First-principles data

U3AsP3 (No. 161)
functional: r2SCAN
cell volume V (hexagonal axes): 884.1 Å³
number of atoms in the cell: 42